Simulation summary

C16 Zr2Ni [I4/mcm] by PBEsol+DMFT -> Sommerfeld parameter γ 8.292 mJ/(mol K²) [experimental value: Sommerfeld coefficient 14.55 mJ/(mol K²) (CuAl2 type)]
Cs3U3NpS8 (cesium uranium neptunium sulfide) [R-3m, no. 166] by r2SCAN+rVV10 -> energy above the ground-state hull 0.0 meV per atom, E_coh 5.16 eV atom⁻¹, DOS(EF) 0.25 per eV per atom, Sommerfeld parameter γ from the bare DOS at EF 8.7 mJ/(mol K²), density 5.62 g cm⁻³, ΔHf (incl. SOC) -1.813 eV atom⁻¹
InSnBi [R3m] by r2SCAN+rVV10 -> energy above the ground-state hull 111 meV per atom, E_coh 2.80 eV atom⁻¹, DOS(EF) 0.44 per eV per atom, Sommerfeld parameter γ from the bare DOS at EF 3.12 mJ/(mol K²), density 7.95 g cm⁻³, ΔHf (incl. SOC) 0.087 eV atom⁻¹
Pd4Pt3Cu2 intermetallic [C2/m, no. 12] by DFT (r2SCAN) -> energy above the ground-state hull 58 meV per atom, E_coh 4.62 eV atom⁻¹, DOS(EF) 1.31 per eV per atom, Sommerfeld parameter γ from the bare DOS at EF 27.90 mJ/(mol K²), density 14.56 g cm⁻³, ΔHf (incl. SOC) -0.045 eV atom⁻¹
Y3MgNi14 intermetallic [R3m, no. 160] by DFT (r2SCAN) -> energy above the ground-state hull 3 meV per atom, E_coh 4.70 eV atom⁻¹, DOS(EF) 0.79 per eV per atom, Sommerfeld parameter γ from the bare DOS at EF 33.7 mJ/(mol K²), density 7.63 g cm⁻³
CoNi intermetallic [P-6m2, no. 187] by PBEsol+DMFT -> Sommerfeld parameter γ 37.30 mJ/(mol K²)
CeScNi2Ge2 (cerium scandium nickel germanide) [P-3m1, no. 164] by DFT (r2SCAN) -> energy above the ground-state hull 0.0 meV per atom, E_coh 5.00 eV atom⁻¹, DOS(EF) 0.53 per eV per atom, Sommerfeld parameter γ from the bare DOS at EF 7.56 mJ/(mol K²), density 7.03 g cm⁻³
La2Au3Sn [Pmm2] by DFT (r2SCAN) -> energy above the ground-state hull 17 meV per atom, E_coh 4.47 eV atom⁻¹, DOS(EF) 0.55 per eV per atom, Sommerfeld parameter γ from the bare DOS at EF 7.86 mJ/(mol K²), density 10.86 g cm⁻³, ΔHf (incl. SOC) -0.923 eV atom⁻¹
melt-quenched amorphous Co-Y (16 at.% Y, balance Co) by DFT (r2SCAN) (remark: a learned potential made the glass) -> phonon entropy at 300 K 3.91 k_B per atom, zero-point energy 32.7 meV per atom
YZn4 intermetallic [I4/mmm, no. 139] by DFT (r2SCAN) -> energy above the ground-state hull 10 meV per atom, E_coh 2.36 eV atom⁻¹, DOS(EF) 0.47 per eV per atom, Sommerfeld parameter γ from the bare DOS at EF 5.55 mJ/(mol K²), density 6.59 g cm⁻³
TiMoRu6 intermetallic [P4/mmm, no. 123] by PET-OMAD-S (machine-learned potential) -> min. optical phonon freq. at Γ (imag. as negative) 127.5 cm⁻¹, isotropically averaged linear thermal expansion coefficient (TEC) at 300 K 8.630 ppm/°C, Grüneisen parameter at 300 K 2.479, heat capacity at constant pressure (300 K) 192.40 J/(mol K), entropy (298.15 K) 258.40 J/(mol K)
Rb3YU2S6 (rubidium yttrium uranium sulfide) [C2/m, no. 12] by r2SCAN+rVV10 -> energy above the ground-state hull 3 meV per atom, E_coh 5.00 eV atom⁻¹, DOS(EF) 0.10 per eV per atom, Sommerfeld parameter γ from the bare DOS at EF 2.9 mJ/(mol K²), density 5.00 g cm⁻³, ΔHf (incl. SOC) -1.876 eV atom⁻¹
Ba4AsSeI2 [P2/m] by r2SCAN+rVV10 -> energy above the ground-state hull 0.0 meV per atom, E_coh 4.10 eV atom⁻¹, DOS(EF) 0.32 per eV per atom, Sommerfeld parameter γ from the bare DOS at EF 6.00 mJ/(mol K²), density 5.01 g cm⁻³, ΔHf (incl. SOC) -1.894 eV atom⁻¹
Sn3Pt2NiCeLa2 [Amm2, no. 38] by DFT (r2SCAN) -> energy above the ground-state hull 1 meV per atom, E_coh 5.18 eV atom⁻¹, DOS(EF) 0.42 per eV per atom, Sommerfeld parameter γ from the bare DOS at EF 8.91 mJ/(mol K²), density 9.75 g cm⁻³
YNi2IrB [P4/mmm] by DFT (r2SCAN) -> energy above the ground-state hull 95 meV per atom, E_coh 5.87 eV atom⁻¹, DOS(EF) 0.32 per eV per atom, Sommerfeld parameter γ from the bare DOS at EF 3.70 mJ/(mol K²), density 10.02 g cm⁻³, ΔHf (incl. SOC) -0.515 eV atom⁻¹
ZnRuO4 [P2/c] by DFT (r2SCAN) -> isochoric heat capacity CV at T = 50 K 15.0 J/(mol K), isochoric heat capacity CV at T = 100 K 45.6 J/(mol K), isochoric heat capacity CV at T = 200 K 90.0 J/(mol K), isochoric heat capacity CV at T = 298 K 114.0 J/(mol K), isochoric heat capacity CV at T = 600 K 138.6 J/(mol K), isochoric heat capacity CV at T = 1000 K 145.2 J/(mol K)
ZrTi2Mo intermetallic [P4/mmm, no. 123] by DFT (r2SCAN) -> energy above the ground-state hull 61 meV per atom, E_coh 5.18 eV atom⁻¹, DOS(EF) 1.56 per eV per atom, Sommerfeld parameter γ from the bare DOS at EF 14.72 mJ/(mol K²), density 6.50 g cm⁻³
Pd3NiSe8 (palladium nickel selenide) [C2/m, no. 12] by PBEsol+DMFT -> Sommerfeld parameter γ 12.79 mJ/(mol K²)
ordered Hf0.5Ti0.5B2 [P6/mmm, no. 191] by DFT-PBEsol -> min. optical phonon freq. at Γ (imag. as negative) 228.7 cm⁻¹, isotropically averaged linear thermal expansion coefficient (TEC) at 300 K 4.695 ppm/°C, linear thermal expansion coefficient perpendicular to the c axis at 300 K 3.774 ppm/°C, c-axis coefficient of thermal expansion (CTE) at 300 K 6.538 ppm/°C, Grüneisen parameter at 300 K 1.320, heat capacity at constant pressure (300 K) 46.17 J/(mol K)
CaWN2 (calcium tungsten nitride) [P2_1/m, no. 11] by r2SCAN, quasi-harmonic to first order, at constant pressure, with the electrons' part, if any -> CP (r²SCAN, T = 300 K) 77.6 J/(mol K)
PdZnO2 (palladium zinc oxide) [R-3m, no. 166], shear strain of +1.8% between the [1-100] and [0001] directions by PBEsol+DMFT -> Sommerfeld parameter γ 6.720 mJ/(mol K²)
Zr2Co2Al [C2/m] by PBEsol+DMFT -> Sommerfeld parameter γ 13.150 mJ/(mol K²)
RaNbO3 (radium niobium oxide) [Pm-3m, no. 221] by DFT (r2SCAN) -> energy above the ground-state hull 0.0 meV per atom, E_coh 6.30 eV atom⁻¹, DOS(EF) 0.26 per eV per atom, Sommerfeld parameter γ from the bare DOS at EF 3.05 mJ/(mol K²), density 8.56 g cm⁻³, ΔHf (incl. SOC) -3.012 eV atom⁻¹
NbWAl [Imma] by PBEsol+DMFT -> Sommerfeld parameter γ 4.761 mJ/(mol K²)
PtCo2CuRu4 intermetallic [P4mm, no. 99] by PBEsol+DMFT -> Sommerfeld parameter γ 47.464 mJ/(mol K²)
Y3Ni4In7 intermetallic [C2/m, no. 12] by DFT (r2SCAN) -> energy above the ground-state hull 54 meV per atom, E_coh 3.85 eV atom⁻¹, DOS(EF) 0.48 per eV per atom, Sommerfeld parameter γ from the bare DOS at EF 15.7 mJ/(mol K²), density 7.68 g cm⁻³
Na3Al(HPO4)(PO4)(OH) [C2/m] by DFT (r2SCAN) -> 50 K vibrational entropy 19 J/(mol K), 100 K vibrational entropy 66 J/(mol K), 200 K vibrational entropy 175 J/(mol K), 298 K vibrational entropy 269 J/(mol K), 600 K vibrational entropy 488 J/(mol K), 1000 K vibrational entropy 678 J/(mol K)
Na2Zn3SnAs4 [Cm] by DFT (r2SCAN) -> energy above the ground-state hull 19 meV per atom, E_coh 2.54 eV atom⁻¹, DOS(EF) 0.007 per eV per atom, Sommerfeld parameter γ from the bare DOS at EF 0.18 mJ/(mol K²), density 4.87 g cm⁻³, ΔHf (incl. SOC) -0.410 eV atom⁻¹
Tl2TeI6 [P21/c] by r2SCAN+rVV10 -> 50 K vibrational entropy 156.6 J/(mol K), 100 K vibrational entropy 286.2 J/(mol K), 200 K vibrational entropy 433.8 J/(mol K), 298 K vibrational entropy 522.0 J/(mol K), 600 K vibrational entropy 678.6 J/(mol K), 1000 K vibrational entropy 792.9 J/(mol K)
Mo3ZrB2C2 [Amm2, no. 38] by DFT (r2SCAN) -> energy above the ground-state hull 63 meV per atom, E_coh 6.77 eV atom⁻¹, DOS(EF) 0.32 per eV per atom, Sommerfeld parameter γ from the bare DOS at EF 5.92 mJ/(mol K²), density 8.02 g cm⁻³
Pd3BiP (palladium bismuth phosphide) [Imma, no. 74] by DFT (r2SCAN) -> energy above the ground-state hull 87 meV per atom, E_coh 3.93 eV atom⁻¹, DOS(EF) 0.35 per eV per atom, Sommerfeld parameter γ from the bare DOS at EF 4.15 mJ/(mol K²), density 9.95 g cm⁻³, ΔHf (incl. SOC) -0.305 eV atom⁻¹
HfTi4Zn5 [P4/mmm] by DFT (r2SCAN) -> energy above the ground-state hull 32 meV per atom, E_coh 3.47 eV atom⁻¹, DOS(EF) 0.25 per eV per atom, Sommerfeld parameter γ from the bare DOS at EF 5.8 mJ/(mol K²), density 7.37 g cm⁻³, ΔHf (incl. SOC) -0.228 eV atom⁻¹